We ran r²SCAN on Cd₃Mg₂Se₂Te₃(1 0 0) (Imm2) (4.5 Å thick) and found that its surface electron affinity is 3.44 eV.

We ran r²SCAN on orthorhombic CdP₂(1 1 0) (top layer Cd, then CdP₂, from the bulk band edges) and found that its surface electron affinity is 3.29 eV.

When the (011) surface of Sn4(C2O4)(PO4)2 (P21/c) (ending in O over SnO, P and SnO, from the bulk band edges) is calculated with HSE06, the surface electron affinity is 3.66 eV.

When BaO₇P₂Zn(0 0 1) (P1̄) (top layer BaO, then 2 O, from the bulk band edges) is calculated with r²SCAN, the surface electron affinity is 0.92 eV.